When ordered Mg0.5Cd0.5Se [P-4m2] (300 K) is calculated with r2SCAN+rVV10, the cutoff frequency for 50% of the phonon heat transport is 35 cm⁻¹ and the cutoff frequency for 90% of the phonon heat transport is 83 cm⁻¹. We ran r2SCAN shifted to the HSE06 gap on CdCu2GeS3Te [Cm] and found that its static index of refraction (electronic only) is 2.89, its optical dielectric constant is 8.35, its n(589 nm) is 3.26, its optical birefringence (λ → ∞) is 0.171, its birefringence at 589 nm is 0.316 and its photon energy at which the direct absorption coefficient reaches 1 μm⁻¹ is 1.30 eV. When Mn2TaZr [P4/mmm] is calculated with DFT-r2SCAN, the unscreened plasma frequency is 5.42 eV, the rms Fermi velocity ⟨v_F²⟩^(1/2) is 5.65 ×10⁵ m/s, the electrical resistivity times electron MFP is 10.0 ×10⁻¹⁶ Ω m², the ωp,min is 5.40 eV, the highest plasma frequency ωp in any direction is 5.44 eV and the product of bulk resistivity and mean free path (ρ0λ) along the optimal axis is 10.0 ×10⁻¹⁶ Ω m². When a Mg interstitial in Mg2N3Nb [C2/c] is calculated with r2SCAN with HSE06 band edges (remark: further charges may be stable), the number of unpaired electrons (q = +2) is 0.00 and the number of unpaired electrons (q = +1) is 1. When CdNi2O6Te [R3] is calculated with DFT-HSE06, the computed E_gap is 2.9 eV. We ran BEEF-vdW on InPt3Sn5 [Imm2] and found that its total magnetic moment per atom is 0.0 μB per atom. We ran r2SCAN+rVV10 shifted to the HSE06 gap on C16H13N3 [P-1] and found that its 589 nm refractive index along an indicatrix axis inclined at 22° to a is 1.59, its n (λ = 589 nm, E at 36° to b) is 2.06 and its n at 589 nm along the indicatrix axis 53° from the crystallographic c axis is 2.94. We ran DFT-r2SCAN on AsCaPt3 [I4mm] and found that its compression modulus is 147 GPa. We ran DFT-r2SCAN on a random alloy of Sc0.5Hf0.5Ru [Pm-3m] and found that its average nearest-neighbor distance d(Sc–Ru) is 2.79 angstrom and its average nearest-neighbor distance d(Hf–Ru) is 2.77 angstrom. When TiIr4Zn2Sn [P4/mmm] is calculated with DFT-r2SCAN, the E_form is -0.5 eV/atom. We ran r2SCAN+rVV10 on BiGaTe [Pm] and found that its exfoliation energy normalised by in-plane area is 17.2 meV/Å^2, its exfoliation energy is 82 meV per atom, its vacuum level difference between the two sides of the monolayer is 0.56 eV, its layer thickness between outermost atomic planes is 4.17 angstrom and its d_interlayer (bulk) is 7.31 angstrom. When Cs2UO2Br4 [P21/c] is calculated with r2SCAN+rVV10, the √⟨u_a²⟩ of Cs at 298 K is 0.179 angstrom, the u_rms(Cs) along b at 298 K is 0.187 angstrom, the root-mean-square displacement of cesium along the c axis at 298 K is 0.164 angstrom, the √⟨u_a²⟩ of U at 298 K is 0.146 angstrom, the u_rms(U) along b at 298 K is 0.149 angstrom and the root-mean-square displacement of uranium along the c axis at 298 K is 0.133 angstrom. We ran r2SCAN + spin-orbit coupling on Bi4PbTe7 [P-3m1] (remark: The undoped crystal's own electrons and holes change the coefficient by 10 μV/K or more up to 10¹⁹ per cm³ at 300 K, up to 10²⁰ at 600 K and up to 10²⁰ at 900 K, and the second set's often at heavier doping and lower temperature too. Those values hang on the gap, and on giving electrons and holes the same relaxation time. r2SCAN usually makes a gap too narrow. HSE06 gives these bands a gap of 0.07 eV) and found that its undoped Seebeck coefficient at 300 K in the density-of-states scattering model is -81 μV/K, its undoped Seebeck coefficient at 600 K in the density-of-states scattering model is -93 μV/K and its undoped Seebeck coefficient at 900 K in the density-of-states scattering model is -86 μV/K. When As3S2Sc6Te [C2/m] is calculated with DFT-r2SCAN, the product of resistivity and electron mean free path along the least favourable axis is 25.5 ×10⁻¹⁶ Ω m². We ran DFT-r2SCAN on the (100) surface of Au [Im-3m] (ending in half a plane of Au over Au) and found that its displacement of surface gold atoms away from the middle of the slab is -0.42 angstrom. We ran HSE06 + spin-orbit coupling on GaGeSe [R-3m] and found that its Seebeck tensor component Saa at 600 K without doping is -442 μV/K, its Seebeck tensor component Saa at 900 K without doping is -304 μV/K, its Seebeck tensor component Scc at 600 K without doping is -347 μV/K and its Seebeck tensor component Scc at 900 K without doping is -253 μV/K. We ran DFT (LDA) on InMg2Sr [F-43m] and found that its V/N is 25 Å^3/atom. We ran DFT-HSE06 on CaO6Pb2Te [P2_1/c] and found that its computed E_gap is 4.3 eV. When Li2AgAuTiS4 [I222] is calculated with rev-vdW-DF2, the E_form is -1.0 eV/atom. We ran DFT-r2SCAN on rammelsbergite (NiAs2) [Pnnm] and found that its E_form is -0.3 eV/atom. We ran DFT-r2SCAN on ordered Zr3In0.5Al0.5 [Pm-3] and found that its Zr 4d PDOS at EF (states/eV/Zr atom) is 1.25, its In 5s PDOS at EF (states/eV/In atom) is 0.031, its In 5p PDOS at EF (states/eV/In atom) is 0.37 and its Al 3p PDOS at EF (states/eV/Al atom) is 0.33. We ran DFT-r2SCAN on AlBaH5 [Pna2_1] (300 K) and found that its phonon thermal conductivity along the a axis is 2.2 W m-1 K-1, its phonon thermal conductivity along b is 2.1 W m-1 K-1 and its lattice part of the thermal conductivity along c is 2.8 W m-1 K-1. We ran r2SCAN+rVV10 on LiPaSe4Zr [Imma] and found that its total magnetic moment per atom is 0.3 μB per atom. When Br2ISi [C2/m] is calculated with HSE06+D3, the average distance from the Si site to its 4 nearest neighbors is 2.294 angstrom. We ran DFT-r2SCAN on Ba3Ni2Zn4 [C2/m] and found that its product of resistivity and electron mean free path along the least favourable axis is 33.3 ×10⁻¹⁶ Ω m². When Cu3NbS2Te2 [Cmm2] is calculated with r2SCAN+rVV10, the total magnetic moment per atom is 0.0 μB per atom. When ordered Mg0.5Hg0.5Te [I-42d] is calculated with r2SCAN+rVV10, the E_form is -0.6 eV/atom. We ran DFT-r2SCAN on AlCo2Mg2 [Immm] and found that its mean atoms-in-molecules (AIM) charge on Mg is 1.55 e, its mean atoms-in-molecules (AIM) charge on Co is -2.08 e and its mean atoms-in-molecules (AIM) charge on Al is 1.06 e. When NbTe4 [P4/mcc] is calculated with r2SCAN+rVV10 (remark: metallic, and in good metals electrons carry most of the heat), the Pugh's ductility index (B/G) is 1.71, the longitudinal sound velocity vL is 3.34 km/s, the shear-wave speed cs is 1.91 km/s, the average elastic wave velocity vm is 2.13 km/s, the Debye temperature (ΘD) is 205 K and the glass limit of κ_lat is 0.42 W m-1 K-1. We ran DFT-r2SCAN on the (010) surface of Fe14CoAl [Cmmm] and found that its surface energy per unit area is 2.5 J m-2. When the SrF2 (110)/cubic CuI (110) interface is calculated with r2SCAN+rVV10, the W_sep is 0.445 J m-2, the shortest nearest-neighbour distance across the interface is 2.09 angstrom and the interface dipole barrier is -1.36 eV. When Al2MoV5 [P-4m2] is calculated with DFT-r2SCAN, the total magnetic moment per atom is 0.3 μB per atom.